{"formula": "Nb2Ag", "sg": "I4/mmm", "xc": "MACE-MPA-0 (machine-learned potential)", "volume of the conventional unit cell [Å³]": 108.0, "number of atoms in the cell": 6}
{"formula": "TbMnSi", "sg": "P4/nmm", "xc": "r²SCAN", "unit cell volume (6 atoms) [Å³]": 116.3}